orthorhombic Ba2 Ga1 La1 O5 (Ama2) by r²SCAN => total magnetic moment per atom 0.00 Bohr magnetons per atom
orthorhombic Hf10 Li11 N9 O12 (Immm) by HSE => calculated VBM–CBM gap 1.16 eV
trigonal C2 Mo1 V1 (P-3m1) by GGA-PBEsol => incompressibility 331 GPa
tetragonal Ga1 In1 N2 (P-4m2) by GGA-PBEsol => lowest optical phonon frequency at Γ (imaginary shown as negative) 146.0 cm^-1, lattice thermal conductivity at 300 K, averaged over x, y and z 94.04 W m-1 K-1, phonon thermal conductivity κ_ph in the plane normal to c at 300 K 102.5 W m-1 K-1, c-axis lattice thermal conductivity at 300 K 77.13 W m-1 K-1, κ_l,avg (300 K, no isotope scattering) 100.9 W m-1 K-1